Simulation summary

## lithium metathiogermanate in Imm2
DFT (r2SCAN) results
cell volume per atom: 20.1 Å³ per atom